compound; space group; case; functional; remark; net magnetic moment of the defect with charge +4 [μB]
wurtzite AlN; P63mc; C on N's site; HSE06; C_N(+4) may not be converged; 1